With HSE06 + SOC, we obtain for negative charge carriers (e⁻) in y-Y2Si2O7 a (PF/τ)_max (300 K) of 2.8 ×10¹⁰ W/(m K² s), a (PF/τ)_max (600 K) of 7.8 ×10¹⁰ W/(m K² s) and a (PF/τ)_max (900 K) of 13 ×10¹⁰ W/(m K² s).